First-principles data

Compound	Space group	Functional	Calculated difference between the minimum direct gap and the fundamental gap with the optimally tuned hybrid functional [eV]
Ca2 Ga2 S3 Se2	P-3m1, #164	an optimally tuned hybrid (PBE-based, with a spin-orbit correction)	0.00
Ag2CdSiSeS3	Pmn21	an optimally tuned hybrid (PBE-based, with a spin-orbit correction)	0.00